pyrite-type FeTe₂ (Pa3̄) | PBEsol | modulus of rigidity (G) 89 GPa | Young's modulus E 213 GPa
ZrTa5Mo6 (Immm) | r2SCAN | modulus of rigidity (G) 62.5 GPa | Young's modulus E 171 GPa | Poisson's ratio σ 0.37 | mass per unit volume 12.9 g cm⁻³ | bulk modulus −V(∂P/∂V) 222 GPa | universal anisotropy factor AU 0.60
Pd₆AuSb (P6̄m2) | r2SCAN | modulus of rigidity (G) 35.5 GPa | Young's modulus E 99.6 GPa | Poisson's ratio σ 0.40 | mass per unit volume 12.5 g cm⁻³ | bulk modulus −V(∂P/∂V) 170 GPa | universal anisotropy factor AU 0.59
SrBeSbH (P3m1) | r2SCAN+rVV10 | modulus of rigidity (G) 44 GPa | Young's modulus E 103 GPa
NbRuRhSn (I4̄m2) | r2SCAN | modulus of rigidity (G) 79.2 GPa | Young's modulus E 213 GPa | Poisson's ratio σ 0.34 | mass per unit volume 10.7 g cm⁻³ | bulk modulus −V(∂P/∂V) 224 GPa | universal anisotropy factor AU 0.81
Nb₂FeRuSb₂ (Pm) | r2SCAN | modulus of rigidity (G) 78.7 GPa | Young's modulus E 206 GPa | Poisson's ratio σ 0.31 | mass per unit volume 8.80 g cm⁻³ | bulk modulus −V(∂P/∂V) 179 GPa | universal anisotropy factor AU 0.10
LaSc₂Ga₄ (Immm) | r2SCAN | modulus of rigidity (G) 52.5 GPa | Young's modulus E 128 GPa | Poisson's ratio σ 0.22 | mass per unit volume 5.54 g cm⁻³ | bulk modulus −V(∂P/∂V) 76.3 GPa | universal anisotropy factor AU 0.18
Ga₂GeTe (I4̄2d) | r2SCAN | modulus of rigidity (G) 33.6 GPa | Young's modulus E 83.3 GPa
Li₂AuTaTe₄ (Pma2) | r2SCAN | modulus of rigidity (G) 6 GPa | Young's modulus E 16 GPa
SrSn3S4 (Pm) | r2SCAN+rVV10 | modulus of rigidity (G) 24.8 GPa | Young's modulus E 62.0 GPa | Poisson's ratio σ 0.25 | mass per unit volume 4.77 g cm⁻³ | bulk modulus −V(∂P/∂V) 40.3 GPa | universal anisotropy factor AU 1.2
Ca₂Ta₂VO₈ (C2/c) | r2SCAN+U | modulus of rigidity (G) 50.3 GPa | Young's modulus E 134 GPa | Poisson's ratio σ 0.33 | mass per unit volume 6.44 g cm⁻³ | bulk modulus −V(∂P/∂V) 123 GPa | universal anisotropy factor AU 0.97
AgZnVO₄ (I4̄) | r2SCAN | modulus of rigidity (G) 14.8 GPa | Young's modulus E 41.1 GPa | Poisson's ratio σ 0.39 | mass per unit volume 4.48 g cm⁻³ | bulk modulus −V(∂P/∂V) 63.4 GPa | universal anisotropy factor AU 0.30